DFT results

We ran r2SCAN+rVV10 on monoclinic HfSTe (C2/m) and found that its volume of the conventional unit cell (Z = 4) is 335.8 Å³.
We ran vdW-DF-C09 on cubic intermetallic Mg₂NiPd (Fm-3m) and found that its volume of the conventional unit cell is 236.4 Å³, its number of formula units Z is 4 and its volume per atom is 14.78 Å³.
We ran rev-vdW-DF2 on CuAu-ordered AlGaAs₂ and found that its volume of the conventional unit cell is 93.24 Å³ and its number of formula units Z is 1.
We ran HSEsol on tetragonal intermetallic Ba₃LaIn₄ (P4/mmm) and found that its volume of the conventional unit cell (8 atoms) is 281.6 Å³.
When CuPt-ordered Ga₂PAs (R3m) is calculated with SevenNet-l3i5 (machine-learned potential), the volume of the conventional unit cell (hexagonal axes) is 265.6 Å³, the number of formula units Z is 3 and the volume per atom is 22.13 Å³.
When monoclinic yttrium indium nitride YIn₃N₄ (C2/m) is calculated with DFT-PBE, the volume of the conventional unit cell (Z = 2) is 215.8 Å³ and the volume per atom is 13.49 Å³.
When tetragonal intermetallic NiCuAl₂ (P4/mmm) is calculated with BLYP, the volume of the conventional unit cell (4 atoms) is 52.64 Å³.
When orthorhombic ordered Si₀.₇₅Ge₀.₂₅O₂ (Pmmm) is calculated with PET-MAD-S 1.6 (machine-learned potential), the volume of the conventional unit cell (12 atoms) is 98.12 Å³.
We ran DFT-r2SCAN on orthorhombic intermetallic Hf₆MoZn₅ (Cmmm) and found that its volume of the conventional unit cell (24 atoms) is 428.4 Å³.
We ran r2SCAN+rVV10 on triclinic C₂₁H₄₀N₈O₁₁ (P1) and found that its volume of the conventional unit cell is 664.8 Å³ and its number of formula units Z is 1.
When trigonal barium magnesium bismuth hydride BaMgBiH (P3m1) is calculated with DFT-r2SCAN, the volume of the conventional unit cell is 107.7 Å³ and the number of formula units Z is 1.
We ran DFT-r2SCAN on monoclinic indium gallium aluminum phosphide InGaAl₂P₄ (Pm) and found that its volume of the conventional unit cell is 345.8 Å³ and its number of formula units Z is 2.